Q: What does r2SCAN give for ZrMoB3 (Cmcm)?
A: The C11 is 448 GPa, the C12 is 180 GPa, the C13 is 153 GPa, the C22 is 568 GPa, the C23 is 101 GPa and the C33 is 586 GPa.